When O5V2 (Cc) is calculated with r2SCAN+rVV10, the E_f is -2.48 eV per atom. In experiments on O5V2 (orthorhombic, Pmmn), the formation enthalpy is -2.296 eV/atom (298 K).

We ran r2SCAN on CaGaSn (P63/mmc) and found that its λep is 0.10, its relative contribution of the three lowest phonon branches to λ is 30 %, its superconducting transition temperature is 0.00 K, its anisotropic superconducting transition temperature is 0.00 K, its Sommerfeld constant γ including the electron-phonon factor (1 + λ) is 0.70 mJ/(K² mol of formula units) and its N(EF) for both spins is 0.09 per eV per atom.

We ran r2SCAN with HSE06 band edges on the Ag_i defect in delafossite AgO2Sc and found that its transition level ε(0/+1) measured from the VBM is 2.68 eV, its transition level ε(0/+1) measured down from the CBM is 0.83 eV, its transition level ε(-1/0) measured from the VBM is 2.96 eV and its transition level ε(-1/0) measured down from the CBM is 0.55 eV.

When FePt3 (Pmmm) is calculated with r2SCAN, the μ_Fe is 3.43 Bohr magnetons. As measured, FePt3 (Pm-3m) has an ordered moment of 3.3 μB (for Fe).